At the G0W0 from r2SCAN level, Mg4InPTe4 (space group #36) (start: r²SCAN) shows a smallest direct quasiparticle gap from G0W0 on top of r2SCAN of 3.31 eV and an offset of the smallest direct gap above the band gap in G0W0 starting from r2SCAN of 0.00 eV.